DFT results

orthorhombic Ag2B3Ir4 (Amm2) | DFT-r2SCAN | states at the Fermi level: 0.30 per eV per atom